When YIrGe2 (Immm) is calculated with r2SCAN, the total DOS at the Fermi energy calculated with SOC is 0.31 per eV per atom.
When MgSn4 (P21/c) is calculated with r2SCAN, the real part ε1 of the complex permittivity for 633 nm light is -7.3 and the imaginary permittivity ε″ at 633 nm is 27.
When TaTe5 (Cmcm) is calculated with r2SCAN+rVV10, the ⟨V_Bader⟩(Ta) is 15.1 Å³ and the ⟨V_Bader⟩(Te) is 34.5 Å³.
When RhInGa (Pnma) is calculated with r2SCAN, the Ga 4s orbital occupancy per atom is 1.0, the DOS-weighted average of E − EF over occupied Ga 4s states is -6.85 eV, the Ga 4p orbital occupancy per atom is 2.1 and the DOS-weighted average of E − EF over occupied Ga 4p states is -3.93 eV.
We ran r2SCAN on SrGaTaO5 (C2/c) and found that its volume per atom is 13.6 Å³ per atom.
When Ca2Pd6GeB (R-3m) is calculated with r2SCAN (remark: metallic, and in good metals electrons carry most of the heat), the Pugh ratio (K/G) is 3.00, the longitudinal wave speed cL is 4.71 km s⁻¹, the vt is 2.26 km s⁻¹, the average sound velocity is 2.54 km s⁻¹, the Debye temperature is 291 K and the κL,min is 0.76 W/mK.
When LaCo2In5 (Immm) is calculated with r2SCAN+SOC, the magnetocrystalline anisotropy constant is 0.36 MJ/m³ and the MAE is 0.20 meV per magnetic atom.
When Sm3InS6 (Pnnm) is calculated with r2SCAN, the hole effective mass along b is 1.0 mₑ, the hole effective mass along c is 2.2 mₑ and the m*h,a is 2.5 mₑ.